At the r²SCAN+rVV10 level, YAlSe3 (Cmc21) (at 600 K) shows a median vg of heat-carrying phonons along the direction of lowest κ of 1.1 km/s and a median relaxation time of heat-carrying phonons along the lowest-κ direction of 26 ps. According to r²SCAN+rVV10, CoPd2PtTe6 (R-3) (at 0.5 GPa) has a volume per atom of 23 Å³ per atom. At the r²SCAN+rVV10 level, Ni3S2 (10-11) grown on Ni (100) shows a separation work of 2.87 J/m^2, a minimum atom–atom distance between film and substrate of 2.16 Å and a work function of Ni3S2 minus that of Ni of -0.282 eV. At the r2SCAN level, LaAu2Ge3 (I4/mmm) shows an ωp of 3.90 eV, a Fermi-surface rms average of vF of 6.23 ×10⁵ m/s, a product of resistivity and mean free path of 22.0 ×10⁻¹⁶ Ω m², a minimum plasma energy ħω_p of 2.21 eV, a max. plasma freq. of 4.52 eV and a ρ × λ (best axis) of 16.8 ×10⁻¹⁶ Ω m². According to r2SCAN, Zr3Ti2Pt3 (P63/mcm) has a Zr 4d contribution to N(EF) in states per eV per Zr atom of 0.70, a Ti 3d contribution to N(EF) in states per eV per Ti atom of 0.80 and a Pt 5d contribution to N(EF) in states per eV per Pt atom of 0.15. According to r2SCAN, FrGaGe (P-6m2) has a real relative permittivity (n² − k²) at 633 nm of 6.3 and an imaginary part of the dielectric function at 633 nm of 6.4. According to PBEsol, CoPd7 (Fm-3m) has a ħω_p (majority spin) of 4.6 eV, a majority-spin DOS at EF of 0.32 per eV per atom, an EPC constant λ (majority spin) of 0.13, a transport EPC parameter in the majority spin channel of 0.12, a minority-spin plasma energy of 3.4 eV and a minority-spin density of states at the Fermi level of 1.44 per eV per atom. At the r²SCAN+rVV10 level, CoPtNi2 (F222) shows a N(E) within ~0.4 eV of EF of 0.949 states/eV per atom, a spin polarisation of the electronic states near the Fermi level of -69.64 % and a maximum atom-resolved spin moment of 2.059 μ_B. At the r2SCAN level, Sr2NdBiO6 (P21/c) shows an unsigned quadrupole coupling constant (QCC) of Bi of 43.5 MHz and a highest pure quadrupole resonance frequency of bismuth of 6.88 MHz. According to r2SCAN, a dilute Mn solute in L12 CrPt3 (Pm-3m) (remark: it replaces Cr; with a chemical potential of -1.19 eV for the replaced atom) has an E_sol relative to the pure solute element of -1.89 eV. According to r2SCAN, La2IrGe3 (P6/mmm) has an ωp of 2.89 eV, a Fermi-surface rms average of vF of 3.93 ×10⁵ m/s, a product of resistivity and mean free path of 24.8 ×10⁻¹⁶ Ω m², a minimum plasma energy ħω_p of 2.78 eV, a max. plasma freq. of 3.11 eV and a ρ × λ (best axis) of 21.2 ×10⁻¹⁶ Ω m². At the PBEsol level, Rb2Cu2HfS4 (C222) (+3% uniaxial strain along [001], other dimensions held) shows a softest optical mode frequency at q = 0 (negative if unstable) of 49.21 cm^-1. At the r²SCAN + SOC level, Ca2FeIr3Ga4 (P-4m2) shows an orbital magnetic moment of iron with spins along c of 0.093 μ_B and a Fe orbital magnetic moment (spin quantization axis along a) of 0.083 μ_B. At the HSE06 level, a selenium–zinc divacancy (V_Se–V_Zn) in zincblende ZnSe (F-43m) (remark: the host may rearrange around v_Se–v_Zn(+2)) shows a binding energy of the complex (V_Se^+2 + V_Zn^0 ⇌ (V_Se–V_Zn)^+2, energy cost of separating the pair) of 0.98 eV. According to r²SCAN with HSE06 band edges, interstitial H in RhSb2 (P21/c) has a (0/+1) CTL above the VBM of 0.11 eV and a (0/+1) CTL below the CBM of 0.01 eV. At the r2SCAN level, Mn2Co3Al (Cmmm) shows a ΔEf of -0.3 eV atom⁻¹.